{"formula": "TiSrO3", "sg": "Amm2, no. 38", "xc": "PBEsol+U", "remark": "doubtful", "cell volume (Z = 2) [Å³]": 118.8, "volume per atom [Å³]": 11.88}
{"formula": "Ni2LuB2C", "sg": "I4/mmm, no. 139", "xc": "PW91", "cell volume (12 atoms) [Å³]": 127.1, "volume per atom [Å³]": 10.59}
{"formula": "AlAsSiS", "sg": "P3m1, no. 156", "xc": "rev-vdW-DF2", "cell volume [Å³]": 90.76, "number of atoms in the cell": 4}
{"formula": "AlSbO4", "sg": "P3121", "xc": "DFT-PBE", "cell volume [Å³]": 295.1, "number of atoms in the cell": 18}
{"formula": "Ca6GeO8", "sg": "Fm-3m, no. 225", "xc": "vdW-DF3-opt2", "cell volume (60 atoms) [Å³]": 831.7}
{"formula": "CuLaGeF", "sg": "P4/nmm, no. 129", "xc": "DFT (r2SCAN)", "cell volume (8 atoms) [Å³]": 141.4, "volume per atom [Å³]": 17.68}
{"formula": "TaTi7Al16O40", "sg": "Fmm2, no. 42", "xc": "DFT (r2SCAN)", "cell volume [Å³]": 2621, "number of atoms in the cell": 256, "volume per atom [Å³]": 10.24}
{"formula": "Na2CsAs", "sg": "Pmmn, no. 59", "xc": "PBEsol+D3", "cell volume (Z = 2) [Å³]": 256.3}